Simulation summary

PET-OMat-S (machine-learned potential) predicts that LaN2Y (space group #123) has a conventional cell volume (4 atoms) of 67.24 Å³.
PBEsol gives Co2MnNi (space group #123) a conventional cell volume of 41.22 Å³, a number of formula units Z of 1 and a volume per atom of 10.31 Å³.
PET-OMat-S (machine-learned potential) predicts that EuTe (space group Fm-3m) has a conventional cell volume of 281.6 Å³, a number of atoms in the cell of 8 and a volume per atom of 35.20 Å³.
SevenNet-l3i5 (machine-learned potential) gives KLiO6Ta2 (space group #155) a conventional cell volume (hexagonal axes) of 372.2 Å³ and a number of formula units Z of 3.
r2SCAN+rVV10 predicts that Au2PdTe6 (space group #162) has a conventional cell volume of 228.2 Å³ and a number of atoms in the cell of 9.
r2SCAN gives BaV3Rh5 (space group Pnma) a conventional cell volume of 604.1 Å³ and a number of formula units Z of 4.
BLYP+D3(BJ) predicts that AlBa2BiO6 (space group #225) has a conventional cell volume of 563.4 Å³ and a number of atoms in the cell of 40.
MACE-MPA-0 (machine-learned potential) gives H3AlS3 (space group P212121) a conventional cell volume (Z = 4) of 395.4 Å³.
PBE predicts that GeS6SiZr (space group #3) has a conventional cell volume of 299.0 Å³ and a number of formula units Z of 1.
RPBE gives crocoite (CrO4Pb) (remark: it relaxed far from the starting structure) a conventional cell volume of 421.2 Å³ and a number of formula units Z of 4.
GFN1-xTB (tight binding) gives GeSi3 (space group #156) a conventional cell volume of 90.24 Å³ and a number of atoms in the cell of 4.
PBEsol predicts that Al2NiRu (space group #123) has a conventional cell volume of 50.31 Å³, a number of atoms in the cell of 4 and a volume per atom of 12.58 Å³.